Crystal; Symmetry; System; Functional; Remark; Result; observed
Sr2CrN3; P-1; S on N's site, site 2i at 0.13 0.35 0.74, in the growth that favours it most; r²SCAN with HSE06 band edges; -; formation energy with the Fermi level at midgap 2.16 eV; -
Lu3Ge4; Cmcm, orthorhombic; -; DFT (r2SCAN); -; "mean atoms-in-molecules (AIM) charge on Lu 1.57 e; mean atoms-in-molecules (AIM) charge on Ge -1.17 e"; -
RbH2PO2 (rubidium hypophosphite); Pnma, orthorhombic; hole transport; r²SCAN + SOC; The holes are so heavy that they may hop rather than move in bands, which the calculation assumes; "thermoelectric power (TEP) at 900 K with doping of 1e+18 per cubic centimetre 822 uV/K; thermoelectric power (TEP) at 900 K with doping of 1e+19 per cubic centimetre 624 uV/K; thermoelectric power (TEP) at 900 K with doping of 1e+20 per cubic centimetre 425 uV/K; thermoelectric power (TEP) at 900 K with doping of 1e+21 per cubic centimetre 223 uV/K"; -
4H-germanium; -; substitutional boron impurity, Wyckoff 4e, x = 0, y = 0, z = 0.09; r²SCAN with HSE06 band edges; -; "acceptor level (0/-1) above Ev 0.02 eV; acceptor level (0/-1) below Ec 0.55 eV"; Ge (Fd-3m): defect level above the valence band = 0.01 eV (for B, acceptor, substitutional), defect level above the valence band = 0.0104 eV (for B, acceptor, Ge site)
Rb3Ce2YTe6; C2/m, monoclinic; -; r²SCAN+rVV10; -; size of the spin moment per cerium atom with spin-orbit interaction included 1.04 μ_B; -
OsPtAl2; P4/mmm, tetragonal; spin-orbit: if heavy; the bands' velocities (r²SCAN, with PBEsol's spin-orbit correction); -; plasma energy ħω_p (r2SCAN) 4.70 eV; -
MnSc3N4; Cmmm, orthorhombic; -; hybrid DFT (HSE06); -; calculated smallest valence-to-conduction band separation at the same k-point 1.18 eV; -
VAsO4; P2_1/c, monoclinic; -; DFT (r2SCAN); -; "stiffness matrix element C11 227 GPa; stiffness matrix element C12 66.9 GPa; stiffness matrix element C13 64.1 GPa; stiffness matrix element C22 231 GPa; stiffness matrix element C23 69.3 GPa; stiffness matrix element C33 89.4 GPa"; -
Cs2Cu3ZrF12; R-3m; -; hybrid DFT (HSE06); -; calculated smallest valence-to-conduction band separation at the same k-point 4.71 eV; -
Tl2ZnSe4; I-4, tetragonal; -; r²SCAN+rVV10 shifted to the HSE06 gap; -; "zero-frequency electronic refractive index 3.10; high-frequency dielectric constant 9.63; refractive index at 589 nm 3.69; long-wavelength refractive-index anisotropy 0.163; Δn at 589 nm 0.270; photon energy hν at the 1 per micron onset of direct absorption 1.04 eV"; -
NdMoO4Br; P-1; Mn on Mo's site, site 2i at 0.23 0.82 0.13; r²SCAN with HSE06 band edges; -; "number of unpaired electrons per defect of charge 0 1; number of unpaired electrons per defect of charge -1 2; number of unpaired electrons per defect of charge -2 3"; -
orthorhombic Ca3AsN; -; -; DFT (r2SCAN); -; calculated energy band gap 1.27 eV; -